Computed values

When IrCu2Zn in P4/mmm is calculated with r2SCAN, the plasma frequency is 5.86 eV, the rms Fermi velocity is 5.96 ×10⁵ m/s, the resistivity times mean free path is 8.91 ×10⁻¹⁶ Ω m², the lowest plasma frequency is 5.77 eV, the highest plasma frequency is 6.03 eV and the resistivity times mean free path along best axis is 8.42 ×10⁻¹⁶ Ω m².

We ran r2SCAN+rVV10 on titanium tin oxide (TiSn9O20) in C2/m and found that its volume is 11.8 Å³ per atom.

When MgCr5S8 in I-4m2 is calculated with HSE06, the calculated band gap is 1.25 eV.

When cesium rhodium hydride (Cs3Rh2H9) in P63/mmc is calculated with r2SCAN, the volume is 18.8 Å³ per atom.

We ran r2SCAN+D3(BJ) on Ag2MgGeS4 in P-42m and found that its volume is 21.9 Å³ per atom.

We ran r2SCAN on a (010)-oriented surface of vanadium gallium oxide (VGaO3) in Cmcm (slab thickness = 12.1 Å) (remark: not the ground state) and found that its surface energy is 1.08 J/m².

When rhombohedral double perovskite BiBa2SbO6 ((0001) in-plane biaxial strain of +1%) is calculated with PBEsol, the static dielectric constant is 32.8.

When zinc manganese chloride (Zn2MnCl6) in C2/c is calculated with r2SCAN+U+rVV10, the net magnetic moment is 0.00 μB per atom.